Computed values

[GFN1-xTB (tight binding)] SnSi₃GeC₅ (space group C222₁): cell volume = 473.9 Å³, number of atoms in the cell = 40, volume per atom = 11.85 Å³
[HSE06+D3(BJ)] AlGa5Te6 (space group Cm): unit-cell volume (Z = 2) = 693.4 Å³
[r2SCAN+rVV10] SnF₄ (tin tetrafluoride) (space group Cmmm): unit-cell volume (Z = 2) = 126.1 Å³, volume per atom = 12.61 Å³
[DFT-PBEsol] CuFe₃ (space group P6₃/mmc): unit cell volume (Z = 2) = 85.28 Å³